Calculated properties

Q: What does G0W0 with the Wannier-Mott model (from r2SCAN) give for magnesium zinc sulfide (MgZnS2) [P-4m2] (remark: with the binding by the Wannier-Mott model)?
A: The calculated optical energy gap from BSE on top of G0W0 is 4.32 eV and the energy of the lowest-lying direct excitonic state at the G₀W₀+BSE level is 4.32 eV.